First-principles data

According to DFT (r2SCAN), Ba2Nb2O7 in C2/m has a self-trapped electron level depth of 1.84 eV, an energy gain on self-trapping of an excess electron of 0.58 eV and a self-trapping energy of a metal- or metalloid-centered electron polaron of 0.58 eV.